With r²SCAN with HSE06 band edges, we obtain for RuAsTe (space group P21/c) a p-type limit of EF − EV of 0.12 eV and an n-type doping limit below the CBM of 0.07 eV.

With MS-PBEl, we obtain for a neutral Al vacancy (site 3 of 5) in La2GaAl7 (space group P4mm) (30-atom cell) (remark: doubtful: the average over energy may be far from the value at the Fermi level itself, and can even change the other way) an electronic density of states near the Fermi level (within about 0.4 eV) of 0.434 states/eV per atom.

Calculations on Mg7In12Sn intermetallic (space group R-3) with r2SCAN yield a volume of 24.4 Å³ per atom.

With r2SCAN, we obtain for Y6Rh5Zn intermetallic (space group Immm) a product of resistivity and electron mean free path along the least favourable axis of 15.1 ×10⁻¹⁶ Ω m².

With r2SCAN, we obtain for the scandium hafnium sulfide Sc2HfS5 (space group Cmcm) (remark: without LO-TO splitting) a maximum zone-center phonon frequency (no LO-TO splitting) of 407 cm-1.

With r2SCAN, we obtain for RbAgSeO4 (space group P63) a formation energy relative to the convex hull of 19 meV/atom, a cohesion energy of 3.53 eV per atom and a density ρ of 4.24 g/cm^3.

Calculations on the potassium calcium zirconium sulfide K2CaZrS4 (space group P2/m) with PET-OMat-S (machine-learned potential) yield a lowest optical phonon frequency at Γ (imaginary shown as negative) of 46.96 cm-1.

With PET-OMAD-S (machine-learned potential), we obtain for Ag2SiSe3 (space group Cmc21) a lowest optical phonon frequency at Γ (imaginary shown as negative) of 24.14 cm-1.